DFT results

formula & space group & method & band gap calculated with the r2SCANh hybrid functional [eV] & E_g,dir − E_g (r2SCANh) [eV] \\
\hline
monoclinic Ni3Fe5AlCr3O15N & Cm, No. 8 & r²SCANh & 1.85 & 0.50 \\